Ba₂TbNbO₆ in I4/m, No. 87 by r2SCAN meta-GGA -> field gradient Vzz (Ba) -4.42 ×10²¹ V/m², field gradient's asymmetry (Ba) 0.00, quadrupole coupling size (Ba) 25.2 MHz, highest NQR line (Ba) 12.6 MHz, field gradient Vzz (Nb) 0.198 ×10²¹ V/m², field gradient's asymmetry (Nb) 0.00
RbNa₅Be₈O₁₁ in P1̄, No. 2 by r²SCAN + spin-orbit coupling -> valence spin splitting 0.00 meV, valence spin splitting coefficient α 0.00 eV Å, conduction spin splitting 0.00 meV, conduction spin splitting coefficient α 0.00 eV Å
SrCo4Al8 in I4/mmm by r2SCAN meta-GGA -> field gradient Vzz (Sr) 2.50 ×10²¹ V/m², field gradient's asymmetry (Sr) 0.00, quadrupole coupling size (Sr) 18.4 MHz, highest NQR line (Sr) 3.07 MHz, field gradient Vzz (Co) -2.22 ×10²¹ V/m², field gradient's asymmetry (Co) 0.89
ScNbSi₂O₈ in I4̄m2, No. 119 by r2SCAN meta-GGA -> distance to the next valence band 0.23 eV
Y₆GaS₅ in C2/m, No. 12 by r2SCAN meta-GGA -> electrons per atom (filled shells, Y 4d) 2.1, electrons per atom (filled shells, Ga 4s) 1.2, band centre from the Fermi level (filled shells, Ga 4s) -6.36 eV, electrons per atom (filled shells, Ga 4p) 2.5, band centre from the Fermi level (filled shells, Ga 4p) -1.41 eV, electrons per atom (filled shells, S 3p) 4.7
AlCl3 in C2/m, holes by r²SCAN + spin-orbit coupling -> Seebeck coefficient at 600 K (doping 1e+18 per cm³) 761 μV/K, Seebeck coefficient at 600 K (doping 1e+19 per cm³) 563 μV/K, Seebeck coefficient at 600 K (doping 1e+20 per cm³) 368 μV/K, Seebeck coefficient at 600 K (doping 1e+21 per cm³) 193 μV/K
TlAuVCl₆ in P1, No. 1 by r²SCAN+U+rVV10 -> sizes of spin moments (with spin-orbit coupling, V) 1.03 μB, net spin moment (with spin-orbit coupling) 1.00 μB per formula unit
La₄AsS₃ in Pm3̄m, No. 221 by r²SCAN+rVV10 -> bulk modulus 83 GPa
Ti2C in P42/mnm, gap: HSE06, wavelength: 248, period: 100, width: 30, height: 150 by r²SCAN, with independent particles -> film's refractive index n at 248 nm 2.43, film's extinction coefficient k at 248 nm 1.67
NiSc₇I₁₂ in R3̄, No. 148 by r²SCAN+rVV10 -> hole mass (in the ab plane) 7.3 m_e, hole mass (along c) 12 m_e
NbPt₁₂Al₃ in P4/mmm, No. 123 by r²SCAN+SOC -> density of states within about 0.4 eV of the Fermi level 0.439 states/eV per atom
HgUBr6 in P-1 by r²SCAN+U -> mean electron effective mass 24.00 electron masses
K₂AgCuF₆ in Fm3̄m, No. 225 by r2SCAN meta-GGA -> distance to the next valence band of its spin 0.00 eV
ZrIn₃ in I4/mmm, No. 139, (001) in-plane biaxial strain of -1.2% by HSE06 hybrid DFT -> calculated band gap 0.00 eV
Zr₆MoSb₂ in P6̄2m, No. 189 by r2SCAN meta-GGA -> absorption of a small sphere in water (400 to 700 nm) 14 μm²/μm³, absorption of a small sphere in water (700 to 1350 nm) 4.7 μm²/μm³
Zr₆CBi in R3̄, No. 148, at the lattice parameters of Zr₆CSb by HSE06 hybrid DFT -> calculated band gap 0.00 eV
Cu₇Se₄ in P4̄3m, No. 215 by r2SCAN meta-GGA -> net magnetic moment 0.00 μB per atom
WNi₃ in Pm3̄m, No. 221 by EAM (force field) -> elastic constant C11 189.3 GPa, elastic constant C12 223.9 GPa, elastic constant C44 147.5 GPa
La₅SbS₄ in I4/mmm, No. 139 by r²SCAN+rVV10 -> unscreened plasma energy of free electrons 4.44 eV, least unscreened plasma energy over polarisations 4.12 eV, lowest plasmon 11.59 eV, sunlight absorbed by an opaque piece 50 %, daylight through a 10 nm film 66 %, width of hyperbolic range 0.00 eV
Ga₄TeSe₂S in P3m1, No. 156, point defect Sb(S), 1/4 substitution by rev-vdW-DF2 (remark: doubtful: the moment doesn't fit the electron count, so bands are partly filled on this k-mesh) -> net spin moment of the cell 0.556 μB, largest spin moment on one atom 0.055 μB
Ba₂CaAu₃Sn₄ in P4̄m2, No. 115 by r2SCAN meta-GGA -> mean Bader charge (Ba) 1.29 e, mean Bader charge (Ca) 1.36 e, mean Bader charge (Au) -1.08 e, mean Bader charge (Sn) -0.18 e
Bi₂(SO₄)₃ in C2/c, No. 15, p-type conduction by r²SCAN + spin-orbit coupling -> highest power factor over relaxation time (300 K) 14 ×10¹⁰ W/(m K² s), highest power factor over relaxation time (600 K) 13 ×10¹⁰ W/(m K² s), highest power factor over relaxation time (900 K) 12 ×10¹⁰ W/(m K² s)
Pd₄S in P4̄2₁c, No. 114 by r2SCAN meta-GGA -> mean linear thermal expansion (100 K) 11.8 ppm/K, mean linear thermal expansion (200 K) 14.9 ppm/K, mean linear thermal expansion (300 K) 15.7 ppm/K, mean linear thermal expansion (400 K) 16.0 ppm/K, mean linear thermal expansion (500 K) 16.2 ppm/K, mean linear thermal expansion (700 K) 16.4 ppm/K
Hf3B5Bi in P-3m1, no spin by r2SCAN meta-GGA -> volume 12.9 Å³ per atom
C10H16O4S2 in P-1 by r²SCAN+rVV10 -> mean on site force constant (C) 786 N/m, mean on site force constant (H) 227 N/m, mean on site force constant (O) 471 N/m, mean on site force constant (S) 277 N/m
K₃UBr₆ in P2₁/c, No. 14 by r²SCAN+U -> nearest neighbours (U–Br) 2.92 Å, nearest neighbours (K–Br) 3.20 Å
BaFeF₄ in Cmc2₁, No. 36 by r²SCAN+U -> bulk modulus 59 GPa
NbNiTe₅ in Cmcm, No. 63 by HSE06 + spin-orbit coupling -> undoped Seebeck coefficient with scattering by density of states (300 K) 1 μV/K, undoped Seebeck coefficient with scattering by density of states (600 K) 7 μV/K, undoped Seebeck coefficient with scattering by density of states (900 K) 6 μV/K
GaInAsSb in P3m1, No. 156 by DFT-LDA -> formation energy -0.16 eV per atom
NiRhF6 in R-3 by r²SCAN+U -> gap slope with pressure -8.3 meV/GPa, calculated gap slope with log volume 0.35 eV, calculated least direct gap slope with log volume 0.38 eV, log moment slope with log volume 0.00, hydrostatic bulk modulus 42.7 GPa
SnB4O7 in Pmn21, In on Sn's site by DD-RSH-CAM -> transition level above valence band (+1/0) 1.95 eV, transition level below conduction band (+1/0) 3.94 eV, transition level above valence band (0/-1) 2.84 eV, transition level below conduction band (0/-1) 3.05 eV
cuprite Cu₂O, neutral point defect V(O), neutral charge state by RPA+ on HSE06's orbitals (remark: this method missed its lab check) -> formation energy (against half a free O2 molecule) 2.51 eV